Computed values

According to PBEsol, Sr₂Pt₄AgSb₃ (P4̄m2) has an E_form of -0.70 eV atom⁻¹.
At the r2SCAN level, Ba3MgTaNbO9 (P3m1) shows an E_form of -3.26 eV atom⁻¹.
According to rVV10, alpha-PbO (biaxially strained by +1.5% in the (110) plane) has a lowest ω_opt(Γ) (< 0 if imaginary) of 78.17 cm⁻¹.
According to HSE06, CsN₃ (P4/mmm) has a crystallographic density Dx of 3.100 g/cm^3, a ⟨dNN⟩ of 1.712 Å, a lattice parameter along the a axis of 4.050 Å, a c of 5.712 Å and an avg. NN distance at the Cs site (8 neighbors) of 3.320 Å. As measured, CsN3 (I4/mcm) has a density of 3.5 g/cm³ (approximate).
At the r²SCAN+rVV10 level, zinc-blende HgSe shows an E_form of -0.23 eV atom⁻¹. Experimentally, it has a formation enthalpy of -58.6 kJ/mol (sphalerite).
According to PBEsol+SOC, MnAl (Pm3̄m) (biaxially strained by +0.8% in the (001) plane) has a magnetization M of 0.93 Bohr magnetons per atom.
According to r²SCAN+U and HSE06, Mn2ZrGe4O12 (P4/nbm) has an ε(0) of 11.9.
At the r2SCAN level, Sr2MgRh4Ge3 (P-4m2) shows a λ_dip (reflectance) of 520 nm and a R_min at the reflectivity dip of 50 %.
According to r²SCAN+U, the (021) surface of Ba3MnSb2O9 (C2/c) (ending in BaO over half a plane of Mn and Ba2O6, from the bulk band edges) has a conduction band minimum below the vacuum level of 1.11 eV.
According to r²SCAN+U, Li₅Mn₃O₈ (P1) has an energy separation to the next valence band of the same spin of 1.28 eV.
At the HSE06 level, a S-on-Sb antisite defect (S(Sb)) in stibnite Sb₂S₃ (Wyckoff position 4c at (0.03, 0.25, 0.17)) shows a (−1/+1) level relative to the valence band maximum of 0.63 eV and a (−1/+1) level's depth below the conduction band minimum of 1.20 eV.
At the PBEsol+D3(BJ) level, Ag2ZnGeTe4 (I-4) (remark: doubtful: it includes the strain energy of another functional's geometry) shows an E_form of -0.01 eV atom⁻¹.
At the r2SCAN level, the (110) surface of SrMg9Al2 (I41/amd) (ending in 2 Mg over 2 Mg and 2 Al) shows a vacuum work function of 3.43 eV.
According to r2SCAN, Y₅MgIn₆ (Immm) has a number of 4d electrons per yttrium atom in filled states of 2.2, an occupied Y 4d band center relative to the Fermi level of -1.86 eV, a number of 5s electrons per indium atom in filled states of 1.2, an occupied In 5s band center relative to the Fermi level of -5.71 eV, a number of 5p electrons per indium atom in filled states of 2.3 and an occupied In 5p band center relative to the Fermi level of -2.22 eV.
According to HSE06 + SOC, ordered Sn₀.₂₅Ge₀.₅Si₀.₂₅ (I4̄2d) has an intrinsic thermopower at 600 K with a scattering rate proportional to the density of states of 161 uV/K and an intrinsic thermopower at 900 K with a scattering rate proportional to the density of states of 115 uV/K.
According to r2SCAN, LiCeCuS₃ (P2₁/m) has a b-axis hole mass mh,b of 1.7 m0, an effective mass of holes at 16° to the bc-plane normal of 1.8 m0 and a valence-band hole effective mass at an angle of 16° to c of 2.3 m0.
At the r²SCAN+rVV10 level, La₆Sb₂PTe₃ (C2/m) shows an electric field gradient Vzz at Sb of 1.71 ×10²¹ V/m², a ηQ(Sb) of 0.27, a size of the Sb NMR quadrupolar coupling CQ of 22.4 MHz, a highest-frequency Sb NQR line of 6.62 MHz, an electric field gradient Vzz at P of -0.71 ×10²¹ V/m² and a ηQ(P) of 0.39.
At the r2SCAN level, Ba₂Pd₄Ge₃Bi (P4̄m2) shows a first-neighbor distance r(Pd–Ge) of 2.57 Å, a first-neighbor distance r(Pd–Bi) of 2.77 Å and a first-neighbor distance r(Ba–Pd) of 3.43 Å.
At the Boltzmann equation in the hybrid HSE06 level, ilmenite MgTiO₃ shows a relative coherence contribution to the lattice thermal conductivity at room temperature (BTE, HSE06) of 5.21 %, a lattice thermal conductivity anisotropy ratio κ_max/κ_min at room temperature (BTE, HSE06) of 1.10, a lattice thermal conductivity along the least conductive direction at room temperature (BTE, HSE06) of 10.48 W/(m·K), an avg. phonon linewidth/frequency (300 K, BTE, HSE06) of 1.92 % and an average lattice thermal conductivity at room temperature (HSE06) of 11.14 W/(m·K). When it is measured, the thermal conductivity is 6.7 W/(m K) (ceramic, 298 K, 1.7% porosity).
According to r²SCAN with the gap of HSE06, with independent particles, TlSbO₂ (Pbcm) (gap: HSE06) has an absorber thickness for OD = 3 at λ = 193 nm of 84 nm, a film refractive index at 193 nm of 1.72 and an imaginary refractive index k of the film at 193 nm of 1.28.
According to r²SCAN + SOC, conduction-band electrons in rhombohedral Bi₂Se₃ (R3̄m) (remark: The undoped crystal's own electrons and holes change the coefficient by 10 μV/K or more up to 10¹⁸ per cm³ at 300 K, up to 10¹⁹ at 600 K and up to 10¹⁹ at 900 K, and the second set's often at heavier doping and lower temperature too. Those values hang on the gap, and on giving electrons and holes the same relaxation time. r2SCAN usually makes a gap too narrow. HSE06 gives these bands a gap of 0.09 eV) has a Seebeck coefficient α for a doping density of 1e+20/cm³ at 900 K of -117 uV/K.
At the r²SCAN+rVV10 level, C₁₀H₁₀Br₂CdN₂ (Pnnm) shows a ΔE_hull of 186 meV/atom, an E_coh of 4.72 eV atom⁻¹ and a crystallographic density Dx of 2.37 g/cm^3.
According to r²SCAN+rVV10, amorphous Zr86Sc14 oxide (remark: a learned potential made the glass) has a dens. of 5.359 g/cm^3, a Young's modulus (Y) of 147.683 GPa, a mean cationic coordination number ⟨CN⟩ of 6.542, an average bond length of 2.134 Å and a formation energy per atom of -3.683 eV atom⁻¹.
At the r²SCAN+rVV10 level, CsRbHgCl₄ (P2₁/m) shows a ΔE_hull of 28 meV/atom, an E_coh of 2.79 eV atom⁻¹, a crystallographic density Dx of 4.09 g/cm^3 and a formation energy with SOC of -1.703 eV atom⁻¹.